First-principles data

inverse spinel CoGa2O4 in Imma, no. 74 was studied in vdW-DF2, where its cell volume per atom equals 11.2 Å^3/atom.

NbRu(110) (P4/mmm) on B4C(010) (Cm) was studied in r²SCAN+rVV10, where its shortest interatomic distance across the interface equals 2.06 angstrom and its interface dipole equals 0.00 eV.